Simulation summary

MACE-MPA-0 (machine-learned potential) predicts that CaH12O6Br2 (P321) has a unit cell volume (21 atoms) of 238.3 Å³.
PBE+U predicts that EuZnAs (#198) has a unit cell volume (12 atoms) of 308.4 Å³.